Computed values

With r2SCAN meta-GGA, we obtain for Ga$_{12}$Al$_{6}$Sn (space group R$\bar{3}$m) an interband ε2 (0.5 eV) of 286, an interband ε2 (0.75 eV) of 158, an interband ε2 (1 eV) of 105, an interband ε2 (1.25 eV) of 69, an interband ε2 (1.5 eV) of 50 and an interband ε2 (2 eV) of 27.